Simulation summary

PBE+U gives Sr2CoB2O6 (P21/c) a unit cell volume of 286.2 Å³ and a number of atoms in the cell of 22.
SevenNet-l3i5 (machine-learned potential) gives Y$_4$ScSb$_5$ (I4/m) a unit cell volume of 580.9 Å³, a number of formula units Z of 2 and a volume per atom of 29.05 Å³.